DFT results

formula; symmetry; method; remark; net magnetic moment [μB per formula unit]
La2GeTe4; Pnma; r2SCAN+rVV10; -; 0.00
YNb3O6; Cmc2_1; r²SCAN; -; 0.00
Cs2CaI4; I4/mmm; r2SCAN+rVV10; -; 0.00
La2Si3O9; P63/m; PBE0; -; 0.00
Ba3CaRh2O8; P-3m1; HSE; another spin order may be lower; 2.00
AgFeOBr2; P2_1/m; r2SCAN+U+rVV10; -; 0.00
ThHfZr2C4; R3m; r²SCAN; -; 0.00
MnSnVO6; P312; r2SCAN+U+rVV10; -; 4.00
Sr3MgGa3; Cmcm; r²SCAN; -; 0.1
GaAlN2; Pna2_1; r²SCAN; -; 0.00
Zr2IBr2Cl3; Amm2; r²SCAN; -; 0.00
Al2Se3; Cc; r²SCAN; -; 0.00
CoNb3Se8; Pmm2; r2SCAN+rVV10; -; 1.82
Rb3Sc2PaS6; C2/m; r2SCAN+rVV10; -; 0.00
CsSc9Hf5S24; P2/m; r2SCAN+rVV10; -; 0.00
full-Heusler FeCo2Ga; -; GGA-PBEsol; -; 4.99
Ca2Mn2N; P4/mmm; r2SCAN+rVV10; -; 0.00
MgCuGe; P4/nmm; r²SCAN; -; 0.00
LiPu3Br8; R-3m; r2SCAN+rVV10; -; 17.00
CuInTeO6; P4_2nm; r²SCAN; -; 0.00
NaTi2Cl6; P-31m; r²SCAN; the magnetic order is undecided; 3.00
H2Si2CO3; R3m; r2SCAN+rVV10; -; 0.00
Ba4UPu3O12; P-1; r2SCAN+U; -; 14.0
Sr2Rh4GeSb3; P-4m2; r²SCAN; -; 0.37
MgAl3SnN5; I-4; r²SCAN; -; 0.00
Ba2FeNbO6; P4/mmm; LDA+U; not the ground state; 4.94
Fe2Si3; P-4c2; r²SCAN; -; 0.00
rhombohedral BiFeO3; R3c; r²SCAN; -; 0.00
Mn2RuGe; F-43m; r²SCAN; -; 0.00
Mg3PCl3; Pm-3m; r2SCAN+rVV10; -; 0.00
MoBTe3; P-3m1; r2SCAN+D4; -; 0.00
VCuCd2; P4/mmm; GGA-PBEsol; -; 0.00